SbP5O14 (Pnma), interstitial Li / r2SCAN with HSE06 band edges (remark: further charges may be stable) / E_ZPL (hole capture, initial charge 0): 5.06 eV / lattice relaxation energy for hole capture by the 0 charge state: 1.61 eV / average phonon energy for hole capture in charge state 0: 58 meV / classical hole capture barrier from the configuration coordinate diagram (initial charge 0): 1.85 eV / vertical emission energy for radiative hole capture by the 0 state: 3.45 eV / emission bandwidth at room temperature for hole capture by a center of charge 0: 0.80 eV
Sc3PdAg2 (P4/mmm, no. 123) / r²SCAN / bare conduction-electron plasma energy Ep: 5.25 eV / minimum unscreened plasma energy over polarizations: 4.58 eV / energy of the lowest plasmon mode: 11.33 eV / plasmonic figure of merit −ε′/ε″ at 633 nm: 0.56 / total solar absorptance of an opaque surface: 40 % / T_vis of a 10 nm film: 56 %
Zn16Hf7VO32 (C2/m, no. 12) / r2SCANh (remark: the magnetic order is undecided) / maximum local magnetic moment: 0.82 Bohr magnetons / spontaneous magnetization: 0.02 T
Hf2Ni9As (P4/mmm, no. 123) / r²SCAN / ρ × λ (worst axis): 112 ×10⁻¹⁶ Ω m²
MgZn2(AsO4)2 (P21/c) / r2SCAN shifted to the HSE06 gap / index of refraction at 589 nm for light polarized 40° from the c-axis: 1.70 / RI at 589 nm (along b): 1.71 / refractive index for 589 nm light polarised at an angle of 11° to the a-axis: 1.74
NH4NiPO4·6H2O (Pmn21, no. 31) / r2SCAN+U+rVV10 / absolute value of eQV_zz/h at the nickel nucleus: 10.0 MHz / frequency of the uppermost Ni NQR line: 5.01 MHz / electric field gradient (EFG) Vzz at phosphorus nuclei: 0.25 ×10²¹ V/m² / EFG asymmetry (P): 0.03
C4H4N2S2 (P21/c, no. 14) / r2SCAN+rVV10 / stiffness matrix element C44: 6.1 GPa / stiffness matrix element C55: 12.2 GPa / stiffness matrix element C66: 4.9 GPa / stiffness matrix element C15: -2.9 GPa / stiffness matrix element C25: 1.2 GPa / stiffness matrix element C35: -11.8 GPa
Ca2SnSe3 (Immm, no. 71) / HSE / ion-clamped dielectric constant: 8.69 / refractive index: 2.95 / birefringence: 0.791 / reflectance R (hν < Eg): 0.244 / electronic contribution to the polarizability: 27.2 Å³ per formula unit
WCoRuIr (Pmmm, no. 47) / r²SCAN / interband part of Im ε(ω) at a photon energy of 3 eV: 32 / interband part of Im ε(ω) at a photon energy of 5 eV: 11
GaAl6PAs6 (R3m, no. 160), neutral vacancy on the arsenic sublattice (site 2 of 6), 42-atom host supercell, chemical potentials taken from the elemental phases / HSE (remark: doubtful: it includes the strain energy of another functional's geometry) / defect formation energy: 4.6 eV
Li2CeVO4 (I-4m2, no. 119) / r2SCAN+U shifted to the HSE06 gap / theoretical absorption threshold measured from the band-gap energy: 0.03 eV / photon energy at which the direct absorption coefficient reaches 10 μm⁻¹: 2.26 eV / direct optical absorption coefficient α at λ = 589 nm: 1.8 per μm / ideal solar cell efficiency for a 0.5 μm thick absorber with direct absorption only: 19.3 %
Na2Co(H2P2O7)2·4H2O (P21/m, no. 11) / r2SCAN+U+rVV10 / formation energy per atom: -1.7 eV atom⁻¹
orthorhombic As2SO6(001) on top of trigonal Te(10-10) / r2SCAN+rVV10 with HSE06 band edges / band offset VBM(As2SO6) − VBM(Te): -3.24 eV / band offset CBM(As2SO6) − CBM(Te): 2.07 eV
C10H14O5 (P-1, no. 2) / r2SCAN+rVV10 / C 2p orbital occupancy per atom: 2.7 / band center ε_2p − E_VBM of occupied C states: -5.02 eV / H 1s orbital occupancy per atom: 0.6 / band center ε_1s − E_VBM of occupied H states: -5.01 eV / O 2p orbital occupancy per atom: 4.6 / band center ε_2p − E_VBM of occupied O states: -3.78 eV
Y2Fe3Si5 (Ibam, no. 72) / r²SCAN / maximum integrated spin magnetization within an atomic sphere: 2.14 Bohr magnetons / energy of the most stable non-altermagnetic spin configuration with respect to the most stable altermagnetic one: -103 meV per magnetic atom
AuI7 (P-1) / HSE / theoretical lowest direct bandgap: 1.09 eV / theoretical energy gap including spin-orbit interaction: 0.84 eV / theoretical Eg^dir (with SOC): 1.00 eV
Cd4MgS4Se (R3m, no. 160) / r²SCAN / minimum optical phonon frequency ω_min at the Γ point (imaginary modes negative): 28.07 cm⁻¹
Sc2Hf2N3 (C2/m, no. 12) / r²SCAN / small-sphere absorption in water over the 400–700 nm range: 24 μm²/μm³ / small-sphere absorption in water over the 700–1350 nm range: 6.9 μm²/μm³
Pd3(AsO4)2 (P-1, no. 2), 300 K / r²SCAN / frequency at 50% cumulative lattice thermal conductivity: 50 cm⁻¹ / frequency at 90% cumulative lattice thermal conductivity: 133 cm⁻¹
ScTaSbO6 (P42nm, no. 102) / HSE / theoretical energy gap including spin-orbit interaction: 0.00 eV
LiTlHPO3 (C2, no. 5) / r2SCAN+rVV10 and r2SCAN / average energy of the polar longitudinal-optic modes: 33 meV
ScPt2 (Fd-3m, no. 227) / G0W0 from r2SCAN / G0W0 quasiparticle lifetime of electrons 2 eV above the Fermi level: 3.4 fs / λ_IMFP of electrons at an energy of 2 eV (G0W0): 1.0 nm / λ_IMFP of electrons at an energy of 5 eV (G0W0): 0.41 nm / hot-hole lifetime at 2 eV (G0W0): 6.6 fs / G0W0 hole inelastic mean free path at 2 eV: 1.9 nm
Cu2InGaTe4 (I-4), electrons / r2SCAN with spin–orbit coupling (remark: The undoped crystal's own electrons and holes change the coefficient by 10 μV/K or more up to 10¹⁸ per cm³ at 900 K, and the second set's often at heavier doping and lower temperature too. Those values hang on the gap, and on giving electrons and holes the same relaxation time. r2SCAN usually makes a gap too narrow. HSE06 gives these bands a gap of 1.00 eV) / highest power factor normalised by the relaxation time at room temperature with a Seebeck coefficient of magnitude no less than 100 microvolts per K: 1.0 ×10¹⁰ W/(m K² s) / highest power factor normalised by the relaxation time at 600 K with a Seebeck coefficient of magnitude no less than 100 microvolts per K: 30 ×10¹⁰ W/(m K² s)
LiSr2AgP2 (P-6m2, no. 187) / r2SCAN+D4 / me*: 0.41 m0
YPdGa2 (Cmcm, no. 63) / r²SCAN / RMS Fermi speed: 0.61 ×10⁶ m/s / Allen–Dynes logarithmically averaged phonon energy: 14 meV / ħω̄_2: 16 meV / product λ⟨ω²⟩ of electron-phonon coupling strength and mean-square phonon energy: 92 meV² / phonon energy ħω where cumulative λ(ω) reaches λ/2: 14 meV / highest phonon energy ħω_max: 29 meV
AlBO3 (Pbcn, no. 60) / r²SCAN / shear modulus μ: 146 GPa / Young's modulus: 362 GPa
Fe(BC4N4)2·2H2O (I-42d) / r2SCAN+rVV10 shifted to the HSE06 gap / refractive index for 589 nm light polarised normal to the c axis: 1.64 / nc(589 nm): 1.58
YCuOSe (P4/nmm, no. 129), yttrium on the copper site / HSE / charge-state transition level (−1/−2) referenced to the VBM: 2.15 eV / charge-state transition level (−1/−2) under the CBM: 0.28 eV
scheelite-type BaMoO4 (I41/a), holes / r2SCAN with spin–orbit coupling / thermopower at room temperature for a doping level of 1e+18 cm⁻³: 775 μV K⁻¹ / thermopower at room temperature for a doping level of 1e+19 cm⁻³: 576 μV K⁻¹ / thermopower at room temperature for a doping level of 1e+20 cm⁻³: 379 μV K⁻¹ / thermopower at room temperature for a doping level of 1e+21 cm⁻³: 188 μV K⁻¹
Y2FeAl5Ga (I4mm) / r²SCAN / theoretical bandgap: 0.0 eV
BaAg3Ga2 (Cmcm, no. 63) / r²SCAN / interband part of Im ε(ω) at a photon energy of 0.5 eV: 71 / interband part of Im ε(ω) at a photon energy of 0.75 eV: 50 / interband part of Im ε(ω) at a photon energy of 1 eV: 38 / interband part of Im ε(ω) at a photon energy of 1.25 eV: 31 / interband part of Im ε(ω) at a photon energy of 1.5 eV: 26 / interband part of Im ε(ω) at a photon energy of 2 eV: 15
LiYCr2O8 (I-4m2, no. 119) / r²SCAN / energy separation ΔE to the next valence band: 0.10 eV